{"compound": "purple plague (AuAl2)", "space_group": "#225", "method": "GGA-PBEsol", "unit cell volume [Å³]": 216.3, "number of atoms in the cell": 12}
{"compound": "orthorhombic Sn2BiNbO6", "space_group": "#38", "method": "MACE-MPA-0 (machine-learned potential)", "conventional cell volume [Å³]": 349.6, "number of atoms in the cell": 20}
{"compound": "monoclinic C4OS5", "space_group": "#7", "method": "HSE06+D3", "conventional cell volume (20 atoms) [Å³]": 390.5}
{"compound": "rhombohedral BiOF", "space_group": "#166", "method": "HISS", "unit cell volume (hexagonal axes, 18 atoms) [Å³]": 277.6, "volume per atom [Å³]": 15.42}
{"compound": "cubic MoRu2Al", "space_group": "#225", "method": "BLYP", "cell volume [Å³]": 237.7, "number of atoms in the cell": 16}
{"compound": "monoclinic ZrReSn2S8", "space_group": "#12", "method": "HSEsol+SOC", "volume of the unit cell (24 atoms) [Å³]": 533.1, "volume per atom [Å³]": 22.21}
{"compound": "monoclinic Sr3MoO6", "space_group": "#12", "method": "GGA-PBEsol", "volume of the unit cell [Å³]": 292.1, "number of atoms in the cell": 20, "volume per atom [Å³]": 14.60}
{"compound": "In3Al2GaN3As3", "space_group": "Cm", "method": "GGA-PBEsol", "volume of the conventional unit cell (24 atoms) [Å³]": 450.4, "volume per atom [Å³]": 18.77}
{"compound": "orthorhombic Sc3CoCu2", "space_group": "#65", "method": "r²SCAN", "volume of the conventional unit cell (12 atoms) [Å³]": 198.4}
{"compound": "trigonal Li4(BH4)Cl3", "space_group": "#159", "method": "GGA-PBEsol", "volume of the unit cell [Å³]": 330.5, "number of atoms in the cell": 24}
{"compound": "B3 BeTe", "method": "PET-MAD-S 1.6 (machine-learned potential)", "volume of the unit cell [Å³]": 181.3, "number of atoms in the cell": 8}
{"compound": "monoclinic Sb3Te5", "space_group": "#12", "method": "r2SCAN+rVV10", "unit cell volume [Å³]": 1057, "number of formula units Z": 4, "volume per atom [Å³]": 33.02}
{"compound": "cubic BAs", "method": "GGA-PBE", "volume of the unit cell [Å³]": 111.9, "number of atoms in the cell": 8}
{"compound": "tetragonal FePd4Pt4", "space_group": "#139", "method": "r²SCAN", "unit cell volume (Z = 2) [Å³]": 267.7, "volume per atom [Å³]": 14.87}
{"compound": "Ca2SCl2", "space_group": "R-3m", "method": "r2SCAN+rVV10", "unit-cell volume (hexagonal axes) [Å³]": 383.7, "number of formula units Z": 3}
{"compound": "orthorhombic RbLi3BeO3", "space_group": "#63", "method": "GGA-PBE", "volume of the unit cell (Z = 4) [Å³]": 345.3}
{"compound": "monoclinic Pt8Ge3Si5", "space_group": "#6", "method": "GGA-PBEsol", "unit cell volume [Å³]": 246.7, "number of formula units Z": 1}
{"compound": "orthorhombic Li2Mn2(SO4)3", "space_group": "#42", "method": "r2SCAN+U", "unit cell volume [Å³]": 871.0, "number of atoms in the cell": 76}
{"compound": "cubic HfCd2", "space_group": "#227", "method": "GGA-PBEsol", "cell volume V (24 atoms) [Å³]": 484.2, "volume per atom [Å³]": 20.18}
{"compound": "Cs2Te5", "space_group": "C2/m", "method": "r²SCAN", "unit cell volume (Z = 2) [Å³]": 612.0, "volume per atom [Å³]": 43.72}
{"compound": "Zn7Se2S4Te", "space_group": "Cm", "method": "Stillinger-Weber (force field)", "cell volume V (Z = 2) [Å³]": 618.6, "volume per atom [Å³]": 22.09}
{"compound": "monoclinic HfNbS2Te2", "space_group": "#8", "method": "r2SCAN+D3(BJ)", "unit-cell volume (12 atoms) [Å³]": 298.2, "volume per atom [Å³]": 24.85}
{"compound": "tetragonal W2Rh2CuAl3", "space_group": "#99", "method": "r²SCAN", "unit cell volume [Å³]": 114.7, "number of atoms in the cell": 8}
{"compound": "SiO2", "space_group": "P6222", "method": "r²SCAN", "unit cell volume [Å³]": 122.8, "number of atoms in the cell": 9}